Simulation summary

## YHTe2 (P21/m)
PET-OMAD-S+D3(BJ) (machine-learned potential) results
conventional cell volume: 208.6 Å³
number of formula units Z: 2
volume per atom: 26.08 Å³

## rhombohedral Ag3Sc3Se8Zr (R-3m, No. 166)
r²SCAN results
conventional cell volume (hexagonal axes): 1049 Å³
number of formula units Z: 3

## orthorhombic EuI3Tl (Cmcm, No. 63)
GGA-PBE results
conventional cell volume: 881.2 Å³
number of formula units Z: 4

## tetragonal I6K2LiSc (I4/m, No. 87)
PET-OMat-S (machine-learned potential) results
conventional cell volume (20 atoms): 783.2 Å³
volume per atom: 39.16 Å³

## trigonal ordered Sn0.5Ge0.5S0.5Se1.5 (P3m1, No. 156)
PBE+D3(BJ) results
conventional cell volume: 138.5 Å³
number of atoms in the cell: 6
volume per atom: 23.09 Å³

## monoclinic BeCdS2SeZn (P21, No. 4)
LDA results
conventional cell volume: 231.1 Å³
number of formula units Z: 2

## rhombohedral As4Ga5In2P3 (R3m, No. 160)
GFN1-xTB (tight binding) results
conventional cell volume (hexagonal axes, 42 atoms): 1001 Å³

## Hf3TiO8 (P-4m2)
CHGNet 0.3.0 (machine-learned potential) results
conventional cell volume: 132.7 Å³
number of atoms in the cell: 12
volume per atom: 11.06 Å³

## high-temperature clinoenstatite (MgO3Si)
MACE-MPA-0+D3(BJ) (machine-learned potential) results
conventional cell volume: 435.3 Å³
number of atoms in the cell: 40

## orthorhombic Hf2KLaS6 (Pmc21, No. 26)
r2SCAN+rVV10 results
conventional cell volume (Z = 2): 462.6 Å³
volume per atom: 23.13 Å³

## tetragonal Na2O (I41/amd, No. 141)
GGA-PBEsol results
conventional cell volume (12 atoms): 185.9 Å³
volume per atom: 15.49 Å³

## monoclinic AcGeO4Rb (P21/m, No. 11)
r²SCAN results
conventional cell volume: 272.2 Å³
number of atoms in the cell: 14

## AlTiTaO6 (P42nm)
r²SCAN results
conventional cell volume (Z = 2): 185.6 Å³

## hexagonal CoGe2IrMn2 (P-6m2, No. 187)
MACE-MPA-0 (machine-learned potential) results
conventional cell volume (Z = 1): 81.76 Å³
volume per atom: 13.63 Å³

## rhombohedral C4HfTa2W (R3m, No. 160)
r²SCAN results
conventional cell volume (hexagonal axes): 537.9 Å³
number of atoms in the cell: 48

## tetragonal RhSiTh (I41md, No. 109)
r²SCAN results
conventional cell volume: 250.2 Å³
number of atoms in the cell: 12

## monoclinic Ba2CuO6Te (C2/m, No. 12)
AM05 results
conventional cell volume: 572.0 Å³
number of atoms in the cell: 40
volume per atom: 14.30 Å³

## monoclinic Ge2Si6TaTi2Zr (C2, No. 5)
r²SCAN results
conventional cell volume (24 atoms): 364.5 Å³

## orthorhombic BiO4Sb (Cmmm, No. 65)
GGA-PBEsol results
conventional cell volume: 171.6 Å³
number of formula units Z: 2

## monoclinic BiCoZr3 (P21/m, No. 11)
HSE06 results
conventional cell volume (10 atoms): 210.0 Å³

## tetragonal MoRu4Ti5 (P4/mmm, No. 123)
r²SCAN results
conventional cell volume (Z = 1): 146.7 Å³

## hexagonal AsFeTi (P-62m, No. 189)
r²SCAN results
conventional cell volume (9 atoms): 125.2 Å³
volume per atom: 13.91 Å³

## triclinic C18H14N2O3 (P-1, No. 2)
r2SCAN+rVV10 results
conventional cell volume: 674.1 Å³
number of formula units Z: 2

## orthorhombic As2Ga3N (Imm2, No. 44)
GGA-PBEsol results
conventional cell volume (12 atoms): 218.7 Å³
volume per atom: 18.22 Å³

## tetragonal Al4HfPt5 (P4/mmm, No. 123)
GGA-PBEsol results
conventional cell volume (10 atoms): 149.7 Å³

## tetragonal CdIn2O4 (P-42m, No. 111)
rSCAN results
conventional cell volume (Z = 1): 122.2 Å³

## rhombohedral ordered AlSb0.5As0.5 (R3m, No. 160)
r2SCAN+rVV10 results
conventional cell volume (hexagonal axes): 310.4 Å³
number of atoms in the cell: 12

## trigonal AuGaO4Zn2 (P3m1, No. 156)
r²SCAN results
conventional cell volume: 98.64 Å³
number of atoms in the cell: 8

## tetragonal CeLi2NiO4 (I-4m2, No. 119)
r2SCAN+U results
conventional cell volume (16 atoms): 173.1 Å³

## cubic In2Pb (Fm-3m, No. 225)
LDA results
conventional cell volume (12 atoms): 365.0 Å³

## monoclinic As4Ga3In5P4 (Cm, No. 8)
r²SCAN results
conventional cell volume: 795.2 Å³
number of formula units Z: 2

## PtNiSi2 (Pmc21)
SevenNet-l3i5 (machine-learned potential) results
conventional cell volume (Z = 2): 109.4 Å³
volume per atom: 13.67 Å³